r2SCAN gives hexagonal Ba3(BO3)As (P6_3/mmc) a conduction-band Fröhlich electron–phonon coupling constant of 2.95, an electron polaron stabilization energy of 99 meV, a conduction-band polaron mass of 2.1 m_e, a valence-band Fröhlich constant of 3.37, an E_bind of the hole polaron of 115 meV and a ⟨ħω_LO⟩ of 32 meV.
r²SCAN+rVV10 and r²SCAN predicts that orthorhombic CaAg2SnSe4 (I222) has a conduction-band Fröhlich electron–phonon coupling constant of 1.08, an electron polaron stabilization energy of 19 meV, a conduction-band polaron mass of 0.35 m_e, a valence-band Fröhlich constant of 1.21, an E_bind of the hole polaron of 21 meV and an effective mass of the hole polaron of 0.45 m_e.